Compound & Space group & Case & Functional & Remark & Energy of substitution [eV] \\
\hline
Ru-Ni compound Ru$_5$Ni & No. 155 & Cu atom occupying a Ni lattice site, sublattice concentration 1/4 & HSE06 hybrid DFT & - & 0.39 \\
WC-type hafnium monosulfide & No. 187 & Se atom occupying a S lattice site, sublattice concentration 1/18 & DFT (PBEsol) & - & 0.93 \\
VB$_2$ (vanadium diboride) & No. 164 & Te atom occupying a B lattice site, sublattice concentration 1/36 & PET-MAD-S 1.6 (machine-learned potential) & - & 11.26 \\
Hg$_3$S$_4$Se$_2$Zn$_3$ & No. 25 & Cu atom occupying a Zn lattice site (site 3 of 3), sublattice concentration 1/6 & TM & doubtful: it includes the strain energy of another functional's geometry & 1.58 \\
GePdSe$_3$ & No. 12 & Ga atom occupying a Ge lattice site, sublattice concentration 1/6 & r2SCAN meta-GGA & doubtful: it includes the strain energy of another functional's geometry & -0.10 \\
Sr-Mg-Rh compound SrMg$_2$Rh & No. 160 & Cd atom occupying a Mg lattice site (site 1 of 2), sublattice concentration 1/16 & HSE06 hybrid DFT & - & -0.19 \\
calcium copper oxide CaCuO$_2$ & No. 123 & F atom occupying an O lattice site, sublattice concentration 1/16 & DFT (PBEsol) & - & -1.21 \\
AsTe$_2$Y$_3$ & No. 164 & Zr atom occupying an Y lattice site (next to 3 As and 3 Te), sublattice concentration 1/12 & SevenNet-l3i5 (machine-learned potential) & - & 1.16 \\
La2Pd4As3Te & C222 & Pb substituting for As (5-fold site), 1 in 9 & DFT (PBEsol) & - & 0.94 \\
Ti-Pt-Cu-Al compound Ti$_2$PtCuAl$_2$ & No. 187 & Mn atom occupying a Ti lattice site, sublattice concentration 1/16 & HSE06 hybrid DFT & doubtful: the cells may be in different spin or electronic states, so their differences needn't come from the stated change & -1.34 \\
Nb & Im-3m & Ru substituting for Nb, 1 in 32 & optPBE-vdW & - & -0.95 \\
vanadium telluride V$_2$Te & No. 129 & S atom occupying a Te lattice site, sublattice concentration 1/8 & mBEEF & doubtful: it includes the strain energy of another functional's geometry & -1.35 \\
silver lead oxide Ag$_5$Pb$_2$O$_6$ & No. 162 & Cl atom occupying an O lattice site, sublattice concentration 1/12 & DFT (PBEsol) & doubtful: two programs disagree under PBEsol & 0.83 \\
GeP$_3$Se$_4$Y$_8$ & No. 166 & Cl atom occupying a P lattice site, sublattice concentration 1/6 & DFT (PBEsol) & - & 0.63 \\
As$_3$Sb$_3$Sc$_{10}$ & No. 189 & P atom occupying an As lattice site, sublattice concentration 1/6 & r²SCAN+SOC & doubtful: it includes the strain energy of another functional's geometry & 0.00 \\
AuI (aurous iodide) & No. 70 & Cl atom occupying an I lattice site, sublattice concentration 1/16 & rVV10 & - & -0.13 \\
GaAl4PAs4 & P1 & Si substituting for As (site 4 of 4), 1 in 12 & BEEF-vdW & doubtful: it includes the strain energy of another functional's geometry & 2.04 \\
Cu$_2$GeK$_2$S$_4$ & No. 13 & Si atom occupying a Ge lattice site, sublattice concentration 1/4 & r2SCAN meta-GGA & - & -1.09 \\
rubidium potassium platinum telluride RbKPtTe$_2$ & No. 44 & Na atom occupying a Rb lattice site, sublattice concentration 1/8 & r2SCAN meta-GGA & - & 0.52 \\
Ge$_3$Mo$_4$Si$_5$ & No. 99 & Nb atom occupying a Mo lattice site (site 4 of 4), sublattice concentration 1/16 & PET-OMat-S (machine-learned potential) & - & -0.15 \\
α-lithium iridate & No. 12 & Rh atom occupying an Ir lattice site, sublattice concentration 1/6 & r²SCAN+D3(BJ)-ATM & - & -0.22 \\
LaVO4 & P21/c & As substituting for O (site 1 of 4), 1 in 16 & r2SCAN meta-GGA & - & 6.35 \\
Ti5Si3 & P63/mcm & Co substituting for Ti (15-fold site), 1 in 20 & SevenNet-l3i5 (machine-learned potential) & - & 1.28 \\
MgAl$_2$O$_4$ (magnesium aluminium oxide) & No. 141 & Pt atom occupying an Al lattice site, sublattice concentration 1/8 & DFT (PBEsol) & - & 7.99 \\
Fe-Pt-Pd compound Fe$_5$Pt$_4$Pd & No. 10 & Cr atom occupying a Fe lattice site (next to 4 Fe, 2 Pd and 6 Pt), sublattice concentration 1/20 & PET-OMat-S (machine-learned potential) & - & 0.14 \\
iron aluminum germanide FeAlGe & No. 107 & As atom occupying a Ge lattice site, sublattice concentration 1/9 & PET-OMat-S (machine-learned potential) & - & 0.31 \\
Ga2AlBP4 & P3m1 & Se substituting for P (next to 1 Al and 3 Ga), 1 in 16 & DFT (PBEsol) & - & 0.57 \\
Cu$_3$Ge$_2$Sc$_3$Si & No. 157 & Au atom occupying a Cu lattice site, sublattice concentration 1/9 & DFT (PBEsol) & - & -0.27 \\
Mg-Ti-Fe compound MgTiFe$_4$ & No. 216 & Zn atom occupying a Mg lattice site, sublattice concentration 1/4 & r²SCAN+rVV10 & doubtful: it includes the strain energy of another functional's geometry & -0.14 \\
Al$_6$AsP$_2$Sb$_3$ & No. 156 & Se atom occupying a Sb lattice site (site 1 of 3), sublattice concentration 1/12 & PET-OMat-S (machine-learned potential) & - & -0.94 \\
lanthanum manganese rhodium phosphide La$_2$Mn$_3$RhP$_4$ & No. 115 & vanadium atom occupying a Mn lattice site (site 3 of 3), sublattice concentration 1/9 & r2SCAN meta-GGA & doubtful: a missing or small moment may come from starting with too little spin, or none & -0.55 \\
tantalum molybdenum nitride TaMoN & No. 129 & Sn atom occupying a Ta lattice site, sublattice concentration 1/8 & r2SCAN meta-GGA & - & 4.66 \\